We ran DFT (r2SCAN) on orthorhombic LuOsB2 (space group Pnma) and found that its unit cell volume (Z = 4) is 190.4 Å³.

When monoclinic NaCrSe2 (space group C2/m) is calculated with DFT-PBE (remark: not the ground state), the conventional cell volume is 167.9 Å³ and the number of formula units Z is 2.

When hexagonal Be2ScN2Cl (space group P-6m2) is calculated with SevenNet-l3i5+D3(BJ) (machine-learned potential), the unit-cell volume (6 atoms) is 60.71 Å³.

When rhombohedral ScZr4C3ON (space group R3m) is calculated with DFT (r2SCAN), the volume of the conventional unit cell (hexagonal axes) is 377.4 Å³ and the number of formula units Z is 3.

We ran DFT-PBEsol on rhombohedral Ti2FeCoSb2 (space group R3m) and found that its unit cell volume (hexagonal axes, Z = 3) is 299.2 Å³.

We ran DFT-PBE on SiO2 (space group C2/c) and found that its volume of the conventional unit cell (Z = 8) is 374.3 Å³.

When Hf3TaN (space group Pm-3m) is calculated with r2SCAN+SOC, the cell volume (5 atoms) is 87.33 Å³ and the volume per atom is 17.47 Å³.

When orthorhombic KVO3 (space group Pbcm) is calculated with HSE06+D3, the cell volume V is 303.0 Å³ and the number of formula units Z is 4.

When tetragonal Na2TlBi5 (space group I4/mmm) is calculated with DFT (r2SCAN), the cell volume V (Z = 2) is 480.3 Å³.

When tetragonal Ba4AgZn (space group P4/mmm) is calculated with vdW-DF-cx, the volume of the conventional unit cell is 240.8 Å³ and the number of atoms in the cell is 6.

When orthorhombic BaAcAgTe3 (space group Pnma) is calculated with r2SCAN+rVV10, the cell volume V is 860.4 Å³ and the number of atoms in the cell is 24.

We ran r2SCAN+U on Li2Fe3O5 (space group Pnna) and found that its unit cell volume is 446.8 Å³ and its number of formula units Z is 4.